IrAcNa2H8 [P-3m1] by DFT (r2SCAN) -> nearest-neighbour Ir–H distance 1.67 Å, nearest-neighbour Na–H distance 2.28 Å, nearest-neighbour Ac–H distance 2.67 Å
YPtGa6 [P4/mmm] by DFT (r2SCAN) -> minimum Ga–Ga interatomic distance 2.38 Å, nearest-neighbour Pt–Ga distance 2.55 Å, nearest-neighbour Y–Ga distance 3.24 Å
Na2CoH2P2O6 [P2_12_12_1] by r2SCAN+U -> nearest-neighbour H–P distance 1.40 Å, nearest-neighbour P–O distance 1.53 Å, nearest-neighbour Co–O distance 2.08 Å, nearest-neighbour Na–O distance 2.28 Å
Cu3TaNbO8 [P1] by r2SCAN+U -> nearest-neighbour Nb–O distance 1.85 Å, nearest-neighbour Ta–O distance 1.86 Å, nearest-neighbour Cu–O distance 1.92 Å
Cu3AgNa4F12 [Im-3] by r2SCAN+U -> nearest-neighbour Cu–F distance 1.85 Å, nearest-neighbour Na–F distance 2.21 Å, nearest-neighbour Ag–F distance 2.92 Å
RhCoAc2O6 [P2_1/c] by r2SCAN+U -> nearest-neighbour Rh–O distance 1.99 Å, nearest-neighbour Co–O distance 2.06 Å, nearest-neighbour Ac–O distance 2.54 Å
Au12Cu6Pd [R-3] by DFT (r2SCAN) -> nearest-neighbour Cu–Au distance 2.69 Å, nearest-neighbour Pd–Au distance 2.86 Å
BiEuCa2Na3Sb2 [Amm2] by r2SCAN+rVV10 -> nearest-neighbour Na–Bi distance 3.06 Å, nearest-neighbour Na–Sb distance 3.07 Å, nearest-neighbour Ca–Sb distance 3.36 Å, nearest-neighbour Eu–Sb distance 3.41 Å
IrCo2 [Cmcm] by DFT (r2SCAN) -> minimum Co–Co interatomic distance 2.55 Å, nearest-neighbour Co–Ir distance 2.56 Å
Au6Zn6Ga [P6/mmm] by DFT (r2SCAN) -> minimum Zn–Zn interatomic distance 2.62 Å, nearest-neighbour Au–Zn distance 2.70 Å, nearest-neighbour Au–Ga distance 3.01 Å
C8H13I2NO [P2_1] by r2SCAN+rVV10 -> nearest-neighbour H–N distance 1.04 Å, nearest-neighbour C–H distance 1.08 Å, nearest-neighbour C–O distance 1.23 Å, nearest-neighbour C–I distance 2.09 Å, nearest-neighbour H–I distance 2.48 Å
Co2O3F [Cmcm] by r2SCAN+U -> nearest-neighbour Co–O distance 1.77 Å, nearest-neighbour Co–F distance 1.90 Å